[r²SCAN+rVV10] Cu₀.₁₂₅Ge₀.₈₇₅Se [Pnma, orthorhombic], random alloy (remark: The cell didn't keep the structure that is given, since its atoms moved up to 0.9 Å from their sites, so its values are those of a distorted form): mixing energy = 36.4 meV/atom, interaction parameter = 0.666 eV per shared site, density = 5.34 g/cm³, volume above Vegard's law = 1.5 %
[DFT-r2SCAN] Mn₀.₇₅Mg₀.₂₅CuSb [F4̄3m, cubic], random alloy: mixing energy = 1.9 meV/atom, interaction parameter = 0.031 eV per shared site, density = 6.78 g/cm³, volume above Vegard's law = -0.1 %
[DFT-r2SCAN] Mn₀.₅V₀.₅B₂ [P6/mmm, hexagonal], random alloy: mixing energy = 32.3 meV/atom, interaction parameter = 0.388 eV per shared site, density = 5.26 g/cm³, volume above Vegard's law = 0.5 %
[DFT-r2SCAN] Ca₁.₂₅Sr₀.₇₅SiO₄ [P2₁/c, monoclinic], random alloy: mixing energy = 13.0 meV/atom, interaction parameter = 0.194 eV per shared site, density = 3.81 g/cm³, volume above Vegard's law = 0.6 %
[DFT-r2SCAN] Pt₀.₅₀₈Ag₀.₄₉₂ [Fm3̄m, cubic], random alloy: mixing energy = -4.0 meV/atom, interaction parameter = -0.016 eV per shared site, density = 15.7 g/cm³, volume above Vegard's law = -1.0 %
[DFT-r2SCAN] MnIr0.5Pd0.5 [P4/mmm], random alloy: mixing energy = 46.4 meV/atom, interaction parameter = 0.372 eV per shared site, net spin moment = 0.00 μB/atom, density = 11.96 g/cm³, volume above Vegard's law = 0.5 %
[DFT-r2SCAN] Zr₂Se₀.₇₅S₀.₂₅ [Pnnm, orthorhombic], random alloy: mixing energy = 5.9 meV/atom, interaction parameter = 0.095 eV per shared site, density = 6.96 g/cm³, volume above Vegard's law = 0.0 %
[r²SCAN+rVV10] Sn₀.₆₂₅Ge₀.₃₇₅Se [Pnma, orthorhombic], random alloy: mixing energy = 6.1 meV/atom, interaction parameter = 0.052 eV per shared site, density = 5.77 g/cm³, volume above Vegard's law = 0.5 %
[DFT-r2SCAN] Cu3Sb0.25Fe0.75S4 [I-42m], random alloy: mixing energy = -0.3 meV/atom, interaction parameter = -0.013 eV per shared site, net spin moment = 0.28 μB/atom, density = 4.50 g/cm³, volume above Vegard's law = -0.1 %